Simulation summary

Compound & Symmetry & Case & Functional & Remark & Result \\
\hline
In-Pd-Au compound InPdAu$_6$ & No. 139 & - & PET-OMat-S (machine-learned potential) & - & min. optical phonon freq. at Γ (imag. as negative) 42.51 cm⁻¹ \\
Ca-La compound Ca$_2$La & No. 63 & - & DFT-r2SCAN & - & magnetic moment 0.30 μ_B/atom \\
NiIr4 & R-3m & - & DFT-r2SCAN & - & saturation magnetisation μ_0M_s 0.15 T; spin polarisation at the Fermi level -19 % \\
Heusler ScCu2In & Fm-3m & - & DFT-r2SCAN & - & phonon energy at which the cumulative resistivity at 77 K reaches 50% of its total 10 meV \\
junction between PbSnO$_3$ and PbZrO$_3$, coherently strained to (001)-oriented PbSnO$_3$ & - & - & a dielectric-dependent hybrid+SOC & this method failed a lab check: barrier for electrons & conduction band lineup (second layer measured from the first layer) 0.764 eV \\
CuNb(PO$_4$)$_2$ & No. 11 & at 600 kelvin & DFT-r2SCAN & - & Λ$_{median}$ of heat-carrying phonons 12 nm; v$_{median}$ of heat-carrying phonons 2.6 km s⁻¹; median heat-carrier lifetime 4.0 ps \\
Fm-3m CaF2(110) on R-3c AlF3(10-14) & - & - & r2SCAN+rVV10 with HSE06 band edges & - & valence band lineup (film measured from the substrate) 1.11 eV; conduction band lineup (film measured from the substrate) -0.145 eV \\
Pr3Pt8Pb & R3m & - & DFT-r2SCAN & - & ρ 15.44 g/cm^3; energy above the convex hull of competing phases -17 meV atom⁻¹; D(E$_F$) 0.55 per eV per atom \\
potassium rhenium oxide (KReO$_4$) & No. 88 & at 300 kelvin & DFT-r2SCAN & - & phonon thermal conductivity in the c direction inside one 100 nm grain 0.87 W/m-K \\
KO$_2$Cl & No. 15 & - & MACE-MPA-0 (machine-learned potential) & - & min. optical phonon freq. at Γ (imag. as negative) 47.53 cm⁻¹ \\
Ga$_4$As$_3$P & No. 215 & conduction-band electrons & PBEsol on HSE06 bands & - & μ$_{drift}$ (300 K) 7000 cm2/V·s; 300 K thermoelectric weighted mobility (μ$_W$) 180 cm2/V·s; D(300 K) 180 cm²/s; transport relaxation time τ at 300 K 340 fs; acoustic-phonon resistivity share ρ$_{ac}$/ρ to the nearest 5% 10; transport effective mass at 300 K 0.086 m₀ \\
Ga$_2$B$_5$N$_6$P & No. 160 & - & PET-OMAD-S (machine-learned potential) & - & Voigt–Reuss–Hill shear modulus 151.4 GPa; VRH Young's modulus 377.5 GPa; elastic modulus C$_{11}$ 414.4 GPa; elastic modulus C$_{12}$ 148.8 GPa; elastic modulus C$_{13}$ 124.8 GPa; elastic modulus C$_{33}$ 637.6 GPa \\